ZnIn2TeS3 [P2/m] was studied in r2SCAN+rVV10, where its unit cell volume equals 355.3 Å³ and its number of atoms in the cell equals 14.
Pb2HfSnO6 [#99] was studied in DFT (r2SCAN), where its unit cell volume equals 139.4 Å³ and its number of formula units Z equals 1.
Within hybrid DFT (HSE06), TaCoGe [#129] is found to have a volume of the unit cell of 83.09 Å³, a number of formula units Z of 2 and a volume per atom of 13.85 Å³.
Within GFN1-xTB (tight binding), R8 Si is found to have a volume of the conventional unit cell (hexagonal axes) of 477.4 Å³, a number of atoms in the cell of 24 and a volume per atom of 19.89 Å³.
LuTaO4 [I41/a] was studied in BLYP, where its unit cell volume equals 305.3 Å³ and its number of formula units Z equals 4.
CaPbS2 [#123] was studied in DFT (PBEsol), where its cell volume (4 atoms) equals 97.23 Å³.
Within BEEF-vdW, La3YAu4Ge4 [#12] is found to have a unit cell volume of 573.3 Å³, a number of formula units Z of 2 and a volume per atom of 23.89 Å³.
LaSeCl [F-43m] was studied in DFT (r2SCAN), where its cell volume V equals 346.5 Å³ and its number of atoms in the cell equals 12.
Within DFT-LDA, PdPtSi2 [#26] is found to have a volume of the unit cell (Z = 2) of 116.5 Å³ and a volume per atom of 14.56 Å³.
Within DFT (r2SCAN), CaMn3C4 [#215] is found to have a unit-cell volume (8 atoms) of 101.3 Å³.
Cd4Te3Se [#215] was studied in BLYP+D3(BJ)+SOC, where its volume of the unit cell equals 263.7 Å³ and its number of formula units Z equals 1.
Ba2Mg4AlSn3 [#115] was studied in DFT (PBEsol), where its cell volume V (Z = 1) equals 277.1 Å³.